Calculated properties

We ran r²SCAN+rVV10 on a Sr₂PbO₄(111) slab (Pbam, orthorhombic) and found that its E_vac − E_CBM (semilocal DFT) is 3.01 eV and its surface ionisation potential from a semi-local functional is 4.87 eV.